Sc4S3N in #221
functional: rSCAN
remark: doubtful: it includes the strain energy of another functional's geometry
energy relative to the composition-weighted average of ScS and ScN in their Fm-3m forms: 217.0 meV/atom